DFT results

crystal  space group  system  measured  method  result
KSrBO3  No. 194  -  -  HSE06  calculated energy gap 4.54 eV
CaV2O6  C2/m  -  -  r²SCAN0  calculated energy gap 5.73 eV
BaAsH  No. 11  -  -  r²SCAN+SOC  VB spin splitting 0.00 meV; k-linear spin-splitting coefficient of the valence band 0.00 eV Å; spin-orbit-induced spin splitting in the conduction band 0.00 meV; spin-splitting coefficient α for conduction electrons 0.00 eV Å
Ge5TeSe4  No. 12  -  -  HSE06  calculated energy gap 0.34 eV
Cu8Ga  No. 139  (211) surface plane  -  r2SCAN  surface energy 1.65 J/m^2
Hf2AsTe2  No. 166  -  -  r²SCAN+rVV10  density of states at the Fermi level 0.29 per eV per atom
LaAg3In2  No. 65  -  -  r2SCAN  elastic modulus c44 35.9 GPa; elastic modulus c55 30.1 GPa; elastic modulus c66 31.2 GPa
GaSe2  No. 6  -  -  r²SCAN+rVV10  energy above the ground-state hull 105 meV/atom; atomisation energy per atom 3.29 eV atom⁻¹; density ρ 5.02 g cm⁻³
LuVO4  P2/c  (001) surface, 7.6 Å film  bulk LuVO4 (I41/amd): band gap 3.8 eV (single crystal)  HSE06  calculated min. direct gap 3.998 eV
Ba3SbTe  No. 156  -  -  vdW-DF3-opt2  interlayer sliding barrier 1.02 meV Å⁻²; sliding barrier ΔE_slide (larger value if there are two inequivalent gaps) 1.02 meV Å⁻²
Hg(OH)F  P212121  electrons  -  HSE06+SOC  peak thermoelectric power factor per relaxation time at room temperature 3.2 ×10¹⁰ W/(m K² s); peak thermoelectric power factor per relaxation time at 600 K 8.9 ×10¹⁰ W/(m K² s); peak thermoelectric power factor per relaxation time at 900 K 16 ×10¹⁰ W/(m K² s)
In3GaAs3P  No. 123  -  -  PBEsol  589 nm reflectivity 64.01 %; real part of the complex refractive index at 589 nm 5.017; optical constant k at λ = 589 nm 4.422; real part of the complex refractive index at 193 nm 1.187; optical constant k at λ = 193 nm 2.262
Cs2Li2SeTe  P4mm  -  -  PBEsol+D3(BJ)  cell volume per atom 28.6 A^3/atom
CoZr3S6  No. 148  -  -  r2SCAN  rigidity modulus 44.2 GPa; Young modulus 109 GPa; Poisson's ratio 0.23; density ρ 4.40 g cm⁻³; bulk modulus B 66.7 GPa; universal anisotropic index 0.55
NiRhPtSn  F-43m  -  -  r2SCAN  number of electrons in occupied 3d states per Ni atom 8.9; barycentre of the filled part of the Ni 3d band referenced to the Fermi energy -1.35 eV; number of electrons in occupied 4d states per Rh atom 8.5; barycentre of the filled part of the Rh 4d band referenced to the Fermi energy -2.57 eV; number of electrons in occupied 5d states per Pt atom 9.1; barycentre of the filled part of the Pt 5d band referenced to the Fermi energy -3.92 eV
BaPd4In2  No. 140  -  -  r2SCAN  Bader volume averaged over Ba sites 26.1 Å3; Bader volume averaged over Pd sites 20.2 Å3; Bader volume averaged over In sites 19.9 Å3
Cs3KSe4  No. 71  -  -  r²SCAN+SOC  VB spin splitting 0.00 meV; k-linear spin-splitting coefficient of the valence band 0.00 eV Å; spin-orbit-induced spin splitting in the conduction band 0.00 meV; spin-splitting coefficient α for conduction electrons 0.00 eV Å
ScMg2Ag6  No. 15  -  -  r2SCAN  number of electrons in occupied 3d states per Sc atom 1.9; barycentre of the filled part of the Sc 3d band referenced to the Fermi energy -2.06 eV; number of electrons in occupied 4d states per Ag atom 9.8; barycentre of the filled part of the Ag 4d band referenced to the Fermi energy -5.26 eV
Cs2SrSiO4  No. 11  -  -  r2SCAN  density ρ 4.67 g cm⁻³; ΔE vs. competing phases -13 meV/atom; atomisation energy per atom 5.06 eV atom⁻¹
Ti3IrRh2  No. 123  -  -  r2SCAN  lattice constant a 2.938 Å; c 10.26 Å
Fe3Rh2PtNi2  No. 8  -  -  HSE06  average DOS within approximately ±0.2 eV of the Fermi level 0.351 states/eV per atom; DOS spin polarization near EF -39.77 %; highest spin moment of any atom 3.489 μB
Na3BP2  No. 14  -  -  r2SCAN  bandgap pressure coefficient αP -11.7 meV/GPa; calculated volume deformation potential of the band gap aV 0.30 eV; calculated direct-gap volume deformation potential aV 0.27 eV; bulk modulus B 26.1 GPa
RbInF2Cl2  P4/mmm  -  -  HSE06+BSE  lowest direct exciton binding energy 0.982 eV; photon energy of the first optically allowed exciton resonance 4.143 eV; 589 nm reflectivity 7.397 %; real part of the complex refractive index at 589 nm 1.747
MgMnC2O6  No. 148  -  -  optB88-vdW+U  highest spin moment of any atom 4.663 μB